At the r²SCAN level, BaAuGa (#198) shows a cell volume per atom of 28 Å3/atom.
According to r²SCAN, Rb2Bi(ClO4)5 (#2) has an energy above the ground-state hull of 132 meV per atom, an E_coh of 2.79 eV per atom, a ρ_calc of 3.35 g/cm³ and a heat of formation with spin-orbit effects included of -0.374 eV per atom.
At the r²SCAN level, Zn5SeS4 (#119) shows a ρ_calc of 4.39 g/cm³, a ΔE vs. competing phases of 6 meV per atom and an E_coh of 3.11 eV per atom.
At the r²SCAN level, MgTiZn2 (#123) shows a magnetization of 0.18 T and a spin polarization at EF of 3 %.
At the r²SCAN+U level, Mg3Co3(AsO4)4 (#14) shows a bulk elastic modulus of 69 GPa.
According to BLYP, AsSeF (P63mc) (remark: doubtful: it relaxed to a cell whose proportions differ from the given one's by over 8%) has an electron band mass of 0.21 mₑ.
According to HSE06, Ba2V3O8(OH) (P21/m) has a size of the largest magnetic moment inside any vanadium atomic sphere of 1.53 μ_B.
At the r²SCAN+D4 level, YSbSe (#129) shows a ρ_calc of 6.38 g/cm³ and an electronic density of states at the Fermi level N(EF) of 0.07 per eV per atom.
According to r²SCAN, Ti6IrBi2 (P-62m) has a plasma energy of 1.50 eV, a Fermi-surface rms average of vF of 2.22 ×10⁵ m/s, a ρλ of 53.2 ×10⁻¹⁶ Ω m², a smallest principal plasma frequency of 1.23 eV, an ωp,max of 1.92 eV and a product of bulk resistivity and mean free path (ρ0λ) along the optimal axis of 34.4 ×10⁻¹⁶ Ω m².
At the r²SCAN level, MgCd2WN4 (#121) (constrained to the MgZn2WN4 lattice) shows a calculated Eg (direct) of 3.108 eV.
At the r²SCAN level, a dilute Cu solute in NiIr4 (I4/m) shows a solution enthalpy ΔH_sol of copper of 0.24 eV, a dissolution energy of copper at saturation of 0.24 eV, a change in crystal volume on incorporating a single copper impurity of 0.8 Å3 and a change in heat of solution ΔH_sol on going from the elemental reference to saturation of 0.00 eV.
According to r²SCAN+rVV10 shifted to the HSE06 gap, FrK2Ag3As2 (#166) has a calculated optical absorption onset relative to Eg of 0.04 eV, a lowest photon energy with direct absorption coefficient α_dir ≥ 10 μm⁻¹ of 2.23 eV, a direct contribution to the absorption coefficient at 589 nm of 6.4 per μm and an ideal solar conversion efficiency of a 0.5 micron thick PV cell without phonon-assisted absorption of 29.8 %.
At the r²SCAN+rVV10 level, C14H8N6Ni2 (#15) shows a bulk elastic modulus of 25 GPa.
According to r²SCAN+rVV10 with HSE06 band edges, ferroelectric orthorhombic HfO2(100)/B(01-12) has a VBM of HfO2 relative to B of -4.43 eV and a CBM of HfO2 relative to B of -0.439 eV.
According to r²SCAN, BaAg2AuIn (#44) has a modulus of elasticity in shear of 14.9 GPa, a tensile modulus of 41.2 GPa, a Poisson's ratio ν of 0.38, a ρ_calc of 8.68 g/cm³, a modulus of hydrostatic compression of 55.9 GPa and a universal elastic anisotropy index of 0.57.
According to r²SCAN+U, MnPtF6 (#148) has a directionally averaged linear thermal expansion coefficient αL at 100 K of 9.0 ×10⁻⁶ K⁻¹, a directionally averaged linear thermal expansion coefficient αL at 200 K of 15.8 ×10⁻⁶ K⁻¹, a directionally averaged linear thermal expansion coefficient αL at 300 K of 18.4 ×10⁻⁶ K⁻¹, a directionally averaged linear thermal expansion coefficient αL at 400 K of 19.6 ×10⁻⁶ K⁻¹ and a directionally averaged linear thermal expansion coefficient αL at 500 K of 20.0 ×10⁻⁶ K⁻¹.
According to r²SCAN+U, scaled to measurement, ZnWO4 (P2/c) has a r2SCAN+U-derived photon energy of Mn(II) emission of 1.74 eV.
At the r²SCAN+rVV10 level, NbFeSb(110) with a MoGe2(101) overlayer shows a minimum distance across the interface d_min of 2.53 Å and an interface dipole (ID) of 0.75 eV.
According to r²SCAN+rVV10, CsPd2Te3 (#164) has a shortest Pd–Te distance of 2.63 Å and a shortest Cs–Pd distance of 3.53 Å.
According to r²SCAN, Co5B16 (#51) has an rms vibrational amplitude of cobalt along a single axis at T = 0 K of 0.036 Å and an rms vibrational amplitude of boron along a single axis at T = 0 K of 0.053 Å.
According to r²SCAN+rVV10 with HSE06 band edges, the H_i defect in CsTeSe3 (#14) (remark: further charges may be stable) has an ε(+/−) − Ev of 0.31 eV and an Ec − ε(+/−) of 0.99 eV.
At the r²SCAN+U level, NaNi2O4 (#10) (remark: the magnetic order is undecided) shows a max. atomic moment of 0.97 μ_B, a magnetization of 0.15 T and a FM stabilisation energy against the most favourable competing order of 0.2 meV per magnetic atom.
According to r²SCAN+U, the (112) Pr2NiO4 surface (#138) has a surface formation energy of 1.1 J/m².
According to r²SCAN+rVV10, the Ni_Si defect (site 3 of 3) in HP2-silicon disulfide (1/12 substitution) (remark: doubtful) has a calculated largest gap near EF of 1.841 eV.
At the Boltzmann equation in PET-MAD, on a structure that the potential relaxed and DFT didn't level, LaSc3O6 (#206) (temperature: 300) shows a proportion of lattice thermal conductivity due to interband phonon tunnelling at 300 K (Boltzmann transport, machine-learned interatomic potential) of 54.93 %, a relative weight of the four-phonon channel in the scattering of phonons that carry heat, from MLIP-based Boltzmann transport at 300 K of 6.1 %, a phonon mean free path at 50% cumulative lattice thermal conductivity at 300 K (BTE, machine-learning potential) of 2.7 nm, a MLIP lattice thermal conductivity in the a direction at 300 K from the phonon BTE of 1.50 W/mK, a b-axis lattice thermal conductivity at 300 K (machine-learned interatomic potential, phonon BTE) of 1.50 W/mK and a κph ∥ c (300 K, BTE, ML potential) of 1.50 W/mK.
According to r²SCAN+rVV10, C10H21NO3 (#4) has a Vzz(N) of 4.04 ×10²¹ V/m², a ηQ(N) of 0.07, a N quadrupolar coupling magnitude of 2.00 MHz and a highest NQR transition frequency for N of 1.53 MHz.
According to HSE06, GaAl2Te3 (#12) has a calculated bandgap of 1.9 eV.
According to r²SCAN, Li2US3 (#12) has an average QTAIM atomic volume of Li of 4.0 Å3, an average QTAIM atomic volume of U of 19.1 Å3 and an average QTAIM atomic volume of S of 31.2 Å3.
At the r²SCAN level, the (10-1) X1-lutetium oxyorthosilicate surface (outermost layer O, subsurface O, O and Lu) shows a surface formation energy of 1.0 J/m².
At the AM05 level, Cu3In2 (Fddd) shows a density of states N(E) averaged over approximately EF ± 0.2 eV of 0.318 states/eV per atom.
At the r²SCAN+rVV10 level, UNI (#129) shows a CIE 1976 lightness of 51, a CIELAB a* of 7, a color parameter b* of -7 and a CIELAB chroma C* of 10.
According to r²SCAN+U, Al2VO4 (Imma) has a max. atomic moment of 2.11 μ_B, a magnetization of 0.00 T and a FM stabilisation energy against the most favourable competing order of -271 meV per magnetic atom.